DFT results

[PBEsol] Sr₂ScAuO₆ (Fm-3m): shear modulus (VRH average) = 85.13 GPa, VRH-averaged elastic modulus E = 216.2 GPa, elastic constant C11 = 311.4 GPa, elastic constant C12 = 78.98 GPa, elastic constant C44 = 68.98 GPa
[MACE-MPA-0 (machine-learned potential)] Mn₅PdCo₆ (Cmmm): shear modulus (VRH average) = 74.36 GPa, VRH-averaged elastic modulus E = 194.1 GPa, Poisson's ratio from the Hill-averaged bulk and shear moduli = 0.305, polycrystalline longitudinal elastic wave velocity v_l = 5.625 km/s, shear sound speed (polycrystalline) = 2.978 km/s, Θ_D (elastic) = 431.4 K
[PET-OMat-S (machine-learned potential)] CaBi₂O₆ (P-31m): shear modulus (VRH average) = 36.92 GPa, VRH-averaged elastic modulus E = 95.78 GPa, elastic constant C11 = 174.3 GPa, elastic constant C12 = 86.82 GPa, elastic constant C13 = 44.87 GPa, elastic constant C33 = 81.19 GPa
[r2SCAN] Cs₂SiH₆ (Fm-3m): shear modulus (VRH average) = 8.73 GPa, VRH-averaged elastic modulus E = 22.55 GPa, elastic constant C11 = 29.00 GPa, elastic constant C12 = 12.56 GPa, elastic constant C44 = 9.09 GPa
[BEEF-vdW] Al₂B₂P₃As (P3m1): shear modulus (VRH average) = 61.33 GPa, VRH-averaged elastic modulus E = 151.8 GPa, elastic constant C11 = 174.1 GPa, elastic constant C12 = 47.15 GPa, elastic constant C13 = 39.73 GPa
[SevenNet-0 (machine-learned potential)] Au₅Co (Cmmm): shear modulus (VRH average) = 12.22 GPa, VRH-averaged elastic modulus E = 35.65 GPa, Poisson's ratio from the Hill-averaged bulk and shear moduli = 0.458, polycrystalline longitudinal elastic wave velocity v_l = 3.070 km/s, shear sound speed (polycrystalline) = 0.853 km/s, Θ_D (elastic) = 112.2 K
[PET-MAD-S 1.6 (machine-learned potential)] IrCu₂Al₃ (P-3m1): shear modulus (VRH average) = 63.67 GPa, VRH-averaged elastic modulus E = 166.8 GPa, elastic constant C11 = 258.9 GPa, elastic constant C12 = 108.1 GPa, elastic constant C13 = 68.46 GPa, elastic constant C33 = 309.5 GPa
[SevenNet-l3i5 (machine-learned potential)] Cu₂MgSiO₄ (C2/m): shear modulus (VRH average) = 66.15 GPa, VRH-averaged elastic modulus E = 172.0 GPa, Poisson's ratio from the Hill-averaged bulk and shear moduli = 0.300, polycrystalline longitudinal elastic wave velocity v_l = 6.944 km/s, shear sound speed (polycrystalline) = 3.712 km/s, Θ_D (elastic) = 563.2 K
[PET-MAD-S 1.6 (machine-learned potential)] Hf₃TaCN₃ (Immm): shear modulus (VRH average) = 132.6 GPa, VRH-averaged elastic modulus E = 333.6 GPa, Poisson's ratio from the Hill-averaged bulk and shear moduli = 0.258, polycrystalline longitudinal elastic wave velocity v_l = 5.420 km/s, shear sound speed (polycrystalline) = 3.095 km/s, Θ_D (elastic) = 452.9 K
[MACE-MPA-0 (machine-learned potential)] SnPtO₄ (I4₁md): shear modulus (VRH average) = 69.98 GPa, VRH-averaged elastic modulus E = 185.3 GPa, elastic constant C11 = 317.9 GPa, elastic constant C12 = 31.27 GPa, elastic constant C13 = 134.7 GPa, elastic constant C33 = 391.3 GPa
[PBEsol] CdH₁₂TeO₉ (R3), in the unit cell of MgH₁₂TeO₉: shear modulus (VRH average) = 13.77 GPa, VRH-averaged elastic modulus E = 38.18 GPa, elastic constant C11 = 90.39 GPa, elastic constant C12 = 57.82 GPa, elastic constant C13 = 34.10 GPa
[PET-OMAD-S (machine-learned potential)] Ti₂RhAl₃ (P3m1): shear modulus (VRH average) = 38.96 GPa, VRH-averaged elastic modulus E = 104.7 GPa, elastic constant C11 = 159.1 GPa, elastic constant C12 = 79.02 GPa, elastic constant C13 = 73.21 GPa, elastic constant C33 = 248.0 GPa
[PET-OMAD-S (machine-learned potential)] LiHfPtIn (F-43m): shear modulus (VRH average) = 60.73 GPa, VRH-averaged elastic modulus E = 158.3 GPa, elastic constant C11 = 178.1 GPa, elastic constant C12 = 112.4 GPa, elastic constant C44 = 91.57 GPa, Poisson's ratio from the Hill-averaged bulk and shear moduli = 0.303
[PET-OMat-S (machine-learned potential)] Cd₂Mg₅S₇ (R3m): shear modulus (VRH average) = 18.60 GPa, VRH-averaged elastic modulus E = 50.06 GPa, elastic constant C11 = 80.02 GPa, elastic constant C12 = 45.17 GPa, elastic constant C13 = 37.12 GPa, elastic constant C33 = 86.68 GPa
[PBEsol] ScVO4 (Cmcm): shear modulus (VRH average) = 46.43 GPa, VRH-averaged elastic modulus E = 118.2 GPa, E − E(I41/amd) = 18.04 meV/atom, Poisson's ratio from the Hill-averaged bulk and shear moduli = 0.273, polycrystalline longitudinal elastic wave velocity v_l = 6.597 km/s
[PET-OMAD-S (machine-learned potential)] monoclinic barium carbonate (P2₁/m): shear modulus (VRH average) = 22.25 GPa, VRH-averaged elastic modulus E = 58.22 GPa, Poisson's ratio from the Hill-averaged bulk and shear moduli = 0.308, polycrystalline longitudinal elastic wave velocity v_l = 4.357 km/s, shear sound speed (polycrystalline) = 2.293 km/s, Θ_D (elastic) = 306.2 K